crystal  space group  case  theory  remark  result
SnBaS3  Pnma, no. 62  point defect Sn_S, crystallographic site 4c, frac. coords. [0.47, 0.25, 0.1]  HSE06  further charges may be stable  (2+/4+) thermodynamic transition level above the valence band edge 0.65 eV; (2+/4+) thermodynamic transition level below the conduction band edge 1.04 eV; (0/2+) thermodynamic transition level above the valence band edge 1.11 eV; (0/2+) thermodynamic transition level below the conduction band edge 0.58 eV; (2-/0) thermodynamic transition level above the valence band edge 1.62 eV; (2-/0) thermodynamic transition level below the conduction band edge 0.07 eV
Rb2PtC4N4  Imma, no. 74  point defect P_N, on the 8g position, fractional coordinates 0.25, 0.53, 0.25  r2SCAN with HSE06 band edges  -  (0/+) thermodynamic transition level above the valence band edge 0.66 eV; (0/+) thermodynamic transition level below the conduction band edge 2.83 eV
antiperovskite SnCa3O  Pm-3m, no. 221  point defect V_Sn  r2SCAN with HSE06 band edges  further charges may be stable  (+/2+) thermodynamic transition level above the valence band edge 0.36 eV; (+/2+) thermodynamic transition level below the conduction band edge 0.01 eV; (0/+) thermodynamic transition level above the valence band edge 0.37 eV; (0/+) thermodynamic transition level below the conduction band edge 0.00 eV
rock-salt LaP  Fm-3m  Hf on La's site  HSE06  -  (0/+) thermodynamic transition level above the valence band edge 0.13 eV; (0/+) thermodynamic transition level below the conduction band edge 0.00 eV
Pb4O8BP  P21/c, no. 14  point defect V_B  HSE06  -  (3-/+) thermodynamic transition level above the valence band edge 1.50 eV; (3-/+) thermodynamic transition level below the conduction band edge 2.42 eV
alpha-quartz GeO2  P3121, no. 152  Y_Ge-F_O associate  r2SCAN  -  (0/+) thermodynamic transition level above the valence band edge 0.44 eV; (2-/0) thermodynamic transition level above the valence band edge 4.15 eV
LaCN2F  Cmcm, no. 63  point defect V_N  HSE06  -  (0/+) thermodynamic transition level above the valence band edge 3.54 eV; (0/+) thermodynamic transition level below the conduction band edge 0.41 eV
ZrOTe  P4/nmm, no. 129  point defect F_Te  r2SCAN+rVV10 with HSE06 band edges  further charges may be stable  (0/+) thermodynamic transition level above the valence band edge 1.25 eV; (0/+) thermodynamic transition level below the conduction band edge 0.04 eV
BaSiO3  P212121  K on Ba's site  DD-RSH-CAM  further charges may be stable  (0/+) thermodynamic transition level above the valence band edge 1.80 eV; (0/+) thermodynamic transition level below the conduction band edge 6.81 eV; (-/0) thermodynamic transition level above the valence band edge 2.29 eV; (-/0) thermodynamic transition level below the conduction band edge 6.32 eV
pyrochlore Zr2La2O7  -  point defect Nb_Zr  DD-RSH-CAM  -  (0/+) thermodynamic transition level above the valence band edge 4.75 eV; (0/+) thermodynamic transition level below the conduction band edge 1.97 eV; (3-/2-) thermodynamic transition level above the valence band edge 6.13 eV; (3-/2-) thermodynamic transition level below the conduction band edge 0.59 eV
AcSF  P4/nmm  interstitial H  DD-RSH-CAM  -  (-/+) thermodynamic transition level above the valence band edge 3.07 eV; (-/+) thermodynamic transition level below the conduction band edge 0.51 eV
BaSr2O3  P-3m1  N on O's site, site 2d at 1/3 2/3 0.82  r2SCAN with HSE06 band edges  further charges may be stable  (0/+) thermodynamic transition level above the valence band edge 1.28 eV; (0/+) thermodynamic transition level below the conduction band edge 2.87 eV